r2SCAN gives the IrPS (010) surface [Pca21] a r2SCAN-calculated energy of nondissociative adsorption of H2 of -0.48 eV.